crystal & space group & system & functional & heat of solution of Mg [eV] & heat of solution of Mg at saturation [eV] & change of volume by one atom of Mg [Å³] \\
\hline
Hf3AlC & Cmcm & dilute Mg solute & DFT-r2SCAN & 0.60 & 0.62 & 4.3 \\